According to r2SCAN meta-GGA, orthorhombic Ca3Cu5Ga6 in Pmmn, No. 59 has an average Bader volume of Ca of 13.2 Å^3, an average Bader volume of Cu of 17.2 Å^3 and an average Bader volume of Ga of 19.0 Å^3. According to r2SCAN+U shifted to the HSE06 gap, triclinic VW3(PO4)6 in P1, No. 1 has a calculated energy difference ΔE (absorption onset minus band gap) of 0.12 eV, a direct optical absorption onset E_onset at 10 μm⁻¹ of 4.24 eV, an α_dir(589 nm) of 4.3 per μm and a limiting efficiency of a 0.5-micrometre-thick solar cell based on the direct absorption spectrum of 24.5 %. At the r2SCAN meta-GGA level, orthorhombic Ag3GaAl2 in Pmmn, No. 59 shows an unscreened plasma frequency of 5.80 eV, a root mean square (RMS) electron velocity on the Fermi surface of 9.51 ×10⁵ m/s, a ρλ of 14.7 ×10⁻¹⁶ Ω m², a minimum plasma frequency of 5.25 eV, a maximum plasma frequency of 6.32 eV and a ρ × λ (best axis) of 13.1 ×10⁻¹⁶ Ω m². At the r2SCAN with HSE06 band edges level, Sn3Cr on Al2O3 (remark: a learned potential made the glass; doubtful) shows a φ_Bp of 4.134 eV.